Calculated properties

MoSeS (space group P-6m2), hydrogen at an interstitial site (H_i), under the most favorable growth conditions for the defect; r2SCAN+rVV10 with HSE06 band edges; defect formation energy of the +1 charge state for EF at the valence band edge: 0.74 eV; defect formation energy of the 0 charge state for EF at the valence band edge: 1.67 eV
MgNiRhZn (space group F-43m); r2SCAN; real relative permittivity (n² − k²) at 633 nm: -6.1; dielectric loss factor ε″ at 633 nm wavelength: 19
La4RhIrTe2 (space group P2/m); r2SCAN+rVV10; stiffness matrix element C46: 10.0 GPa
SrMgZn2In2 (space group P-3m1); HSE06; atomic volume: 24.3 Å³/atom
PbInCrF6 (space group P-31c); r2SCAN+U; electron occupation of the 5p subshell per indium atom: 0.4; VBM-referenced center of mass of the occupied In 5p partial DOS: -4.88 eV; electron occupation of the 3d subshell per chromium atom: 3.9; VBM-referenced center of mass of the occupied Cr 3d partial DOS: -3.15 eV; electron occupation of the 2p subshell per fluorine atom: 5.6; VBM-referenced center of mass of the occupied F 2p partial DOS: -4.70 eV
P63/mmc Tl(0001) on Ia-3 Lu2O3(110); r2SCAN+rVV10; shortest interatomic distance across the interface: 2.47 Å; potential step due to the interface dipole: 0.991 eV
MgCoCl4 (space group P2/m); r2SCAN+U+rVV10; in-plane electron effective mass: 33 m₀; DOS effective mass md* of the conduction band: 19 m₀; NC (300 K): 2.1e+21 cm^-3; energy difference from the first conduction band to the next with the same spin: 0.61 eV; effective mass of holes: 1.8 m₀; in-plane mh*: 1.3 m₀
Cs5ReO6 (space group C2/m); r2SCAN; electric field gradient Vzz at the O site: 2.89 10²¹ V/m²; ηQ(O): 0.06; ¹⁷O quadrupolar coupling constant: 1.79 MHz
Ca4AgAuN2 (space group Amm2); r2SCAN; ⟨q_Bader⟩(Ca): 1.40 e; ⟨q_Bader⟩(Ag): -0.67 e; ⟨q_Bader⟩(Au): -0.97 e; ⟨q_Bader⟩(N): -1.98 e
Ca2TeO5 (space group C2/c); r2SCAN (remark: without LO-TO splitting); top zone-centre optical mode: 720 cm⁻¹
BaGa2Se4 (space group Cccm); r2SCAN+rVV10; G: 18.4 GPa; Young's modulus (Y): 46.4 GPa; Poisson's ratio (μ): 0.26; crystallographic density Dx: 4.91 g/cm3; modulus of hydrostatic compression: 31.5 GPa; elastic anisotropy (universal index): 0.41 [experimental value: density 4.78 g/cm³ (SrAl2Se4 type, directly measured density)]
K3Nb3O6(BO3)2 (space group P31m); TASK; calculated Eg^dir − Eg (TASK): 0.00 eV
Mn3B (space group Cmcm); r2SCAN with spin–orbit coupling; magnetocrystalline anisotropy coefficient: 0.55 MJ/m³; magnetocrystalline anisotropy (MCA): 0.050 meV per magnetic atom
ZnGaAlSe4 (space group I-4); r2SCAN shifted to the HSE06 gap; ordinary index no at 589 nm (E ⊥ c): 2.64; index of refraction along c at a wavelength of 589 nm: 2.65
LaCrSeO6 (space group P-31c); r2SCAN+U; G: 62.5 GPa; Young's modulus (Y): 165 GPa; Poisson's ratio (μ): 0.32; crystallographic density Dx: 5.39 g/cm3; modulus of hydrostatic compression: 153 GPa; elastic anisotropy (universal index): 1.1
ScZr5Al2 (space group Pbam); r2SCAN; resistivity × MFP, worst axis: 23.0 ×10⁻¹⁶ Ω m²